DFT results

With r²SCAN, we obtain for Co-B glass (20 at.% B, balance Co) (remark: a learned potential made the glass; this method failed its lab check) a vibrational thermal conductivity at 300 K of 0.94 W/(m K).
With r²SCAN, we obtain for monoclinic NiHf₇O₁₆ (space group No. 15) a volume of 11.7 Å³ per atom.
With r2SCAN+U, we obtain for trigonal AgCoScF₆ (space group No. 163) a field gradient Vzz (Sc) of 2.42 ×10²¹ V/m², a field gradient's asymmetry (Sc) of 0.00, a quadrupole coupling size (Sc) of 12.9 MHz, a highest NQR line (Sc) of 2.75 MHz, a field gradient Vzz (F) of -4.62 ×10²¹ V/m² and a field gradient's asymmetry (F) of 0.56.
With r²SCAN, we obtain for hexagonal Gd₃Au₇Sn₃ (space group No. 176) a states at Fermi level with spin-orbit coupling of 0.41 per eV per atom.
Calculations on TiAgIn (space group Cmcm) with r²SCAN yield a field gradient Vzz (Ti) of -1.88 ×10²¹ V/m², a field gradient's asymmetry (Ti) of 0.93, a quadrupole coupling size (Ti) of 11.2 MHz, a highest NQR line (Ti) of 2.18 MHz, a field gradient Vzz (Ag) of 1.20 ×10²¹ V/m² and a field gradient's asymmetry (Ag) of 0.84.
With r²SCAN, we obtain for orthorhombic Ti₄PdCu (space group No. 65) a density of 6.39 g/cm³, an energy above competing phases of 10 meV/atom, a cohesive energy of 4.73 eV/atom and a states at Fermi level of 0.60 per eV per atom.
With r2SCAN+U, we obtain for monoclinic Ni₃TeO₈ (space group No. 3) a nearest neighbours (Ni–O) of 1.89 Å and a nearest neighbours (Te–O) of 1.91 Å.
With r2SCAN+rVV10 shifted to the HSE06 gap, we obtain for cubic K₈TiP₄ (space group No. 227) a direct absorption at 589 nm of 12 per μm and an efficiency of an ideal solar cell 0.5 μm thick by direct absorption of 21.7 %.